DFT results

r2SCAN+rVV10 run on PPtS₄Sb (P2₁/m) finished: theoretical density = 5.31 g/cm³, atomization energy per atom = 3.85 eV atom⁻¹
r2SCAN+rVV10 run on melt-quenched amorphous Ta₂O₅–BaO–TiO₂–GeO₂ (35.1 mol% Ta₂O₅, 25.7 mol% BaO, 23 mol% TiO₂, 16.2 mol% GeO₂) (remark: a learned potential made the glass) finished: mass per unit volume = 6.34 g/cm³